Simulation summary

SCAN run on LaMnSi₃ in I4mm finished: volume of the unit cell = 178.7 Å³, number of formula units Z = 2
GGA-PBEsol run on Y3Rh2Au3 in P-62m finished: unit cell volume (Z = 1) = 160.7 Å³
r²SCAN run on CuNi₂Se₄ in Fd3̄m finished: conventional cell volume = 1023 Å³, number of atoms in the cell = 56
PBE+D3(BJ) run on TaS2 in R-3m finished: unit cell volume (hexagonal axes, Z = 3) = 171.2 Å³
r²SCAN+rVV10 run on (BF3)3(OF2)2 in C2 finished: cell volume = 459.4 Å³, number of atoms in the cell = 36
HISS run on RuCu₈ in I4/mmm finished: volume of the conventional unit cell (Z = 2) = 218.6 Å³
r²SCAN run on SnSi₄C₂Ge₃ in Imm2 finished: unit cell volume = 345.9 Å³, number of formula units Z = 2
r²SCAN run on RbLuO₂ in P6₃/mmc finished: unit cell volume = 129.7 Å³, number of formula units Z = 2
HSEsol run on ReTiB₂ in Amm2 finished: cell volume V = 77.42 Å³, number of atoms in the cell = 8, volume per atom = 9.677 Å³
r²SCAN+rVV10 run on Th2SiO6 in C2 finished: unit cell volume (Z = 2) = 241.6 Å³
PET-OMat-S (machine-learned potential) run on BaPbTi₂O₆ in Amm2 finished: cell volume (20 atoms) = 266.8 Å³, volume per atom = 13.34 Å³
PET-OMAD-S (machine-learned potential) run on TaW₂MoP₄ in P3m1 finished: unit-cell volume = 115.8 Å³, number of atoms in the cell = 8
r²SCAN+U run on Mn6VSi11O30 in P1 finished: volume of the unit cell (48 atoms) = 471.4 Å³
GGA-PBEsol run on ScAlPAs in Pmn2₁ finished: cell volume V = 177.5 Å³, number of formula units Z = 2
MACE-MPA-0 (machine-learned potential) run on PtGe₃S₂Se₂ in Imm2 finished: unit cell volume (Z = 2) = 328.8 Å³
MS-PBEl run on Y₃Cd₂Ag in P4/mmm finished: unit cell volume (6 atoms) = 153.1 Å³